{"compound": "HfO₆ScTa", "space_group": "P-31c", "method": "TPSS", "unit cell volume [Å³]": 220.3, "number of formula units Z": 2}
{"compound": "HgSSeZn", "space_group": "P3m1", "method": "PET-MAD-S 1.6 (machine-learned potential)", "unit cell volume [Å³]": 195.1, "number of formula units Z": 2, "volume per atom [Å³]": 24.39}